RbTlI₂ (I4₁/amd) (element: Tl) was studied in r2SCAN, harmonic, where its ratio of the lowest phonon gap's upper edge to its lower (1 if there is no gap) by r2SCAN equals 1, its zero-point energy by r2SCAN equals 9.5 meV per atom, its vibrational entropy at 298 K by r2SCAN equals 250.4 J/(mol K), its harmonic heat capacity at 298 K by r2SCAN equals 99.2 J/(mol K), its mean frequency of Tl's vibrations by r2SCAN equals 35 cm⁻¹ and its root-mean-square displacement of Tl along one axis at 298 K by r2SCAN equals 0.213 Å.

Within DFT-PBEsol, ZrSiO (P4/nmm) is found to have an entropy at 298.15 K of 61.68 J/(mol K).

Zr₆RhGe₂ (P6̄2m) was studied in a learned potential, quasi-harmonic to first order, at constant pressure, on a structure that the potential relaxed and DFT didn't, where its heat capacity at constant pressure at 300 K by a learned potential equals 216.9 J/(mol K).

Within a learned potential, quasi-harmonic to first order, at constant pressure, on a structure that the potential relaxed and DFT didn't, Nd₄ON₃ (Pm3̄m) is found to have a heat capacity at constant pressure at 300 K by a learned potential of 179.2 J/(mol K).